Computed values

LaNaTe2 [#166] by PET-MAD-S 1.6 (machine-learned potential) => elastic modulus C44 15.44 GPa, ν_VRH 0.247, polycrystalline longitudinal sound velocity 3.167 km/s, aggregate shear-wave velocity VS 1.835 km/s, ΘD (elastic) 186.2 K
GaAlAu2O4 [#166], with the lattice vectors of Ag2AlGaO4 by MACE-MPA-0+D3(BJ) (machine-learned potential) => elastic modulus C44 35.96 GPa, ν_VRH 0.331, polycrystalline longitudinal sound velocity 4.989 km/s, aggregate shear-wave velocity VS 2.509 km/s, ΘD (elastic) 368.9 K
LuLaN2 [#123] by GGA-PBEsol => elastic modulus C44 97.96 GPa, ν_VRH 0.235, polycrystalline longitudinal sound velocity 5.526 km/s, aggregate shear-wave velocity VS 3.252 km/s, ΘD (elastic) 427.9 K
Co2VSi3 [#160] by PET-OMat-S (machine-learned potential) => elastic modulus C44 82.28 GPa, ν_VRH 0.308, polycrystalline longitudinal sound velocity 7.068 km/s, aggregate shear-wave velocity VS 3.722 km/s, ΘD (elastic) 526.0 K
V2HfN [#129] by PET-OMAD-S (machine-learned potential) => elastic modulus C44 33.69 GPa, ν_VRH 0.343, polycrystalline longitudinal sound velocity 5.579 km/s, aggregate shear-wave velocity VS 2.727 km/s, ΘD (elastic) 393.3 K
Al3RuMn2 [#123] by MACE-MPA-0 (machine-learned potential) => elastic modulus C44 108.3 GPa, ν_VRH 0.253, polycrystalline longitudinal sound velocity 6.026 km/s, aggregate shear-wave velocity VS 3.465 km/s, ΘD (elastic) 481.2 K
ZnHg2STe2 [#119] by optPBE-vdW => elastic modulus C44 17.69 GPa, ν_VRH 0.350, polycrystalline longitudinal sound velocity 2.961 km/s, aggregate shear-wave velocity VS 1.422 km/s, ΘD (elastic) 150.8 K
PtNiCo2Zr8 [#89] by PET-OMat-S (machine-learned potential) => elastic modulus C44 28.33 GPa, ν_VRH 0.413, polycrystalline longitudinal sound velocity 4.247 km/s, aggregate shear-wave velocity VS 1.637 km/s, ΘD (elastic) 207.2 K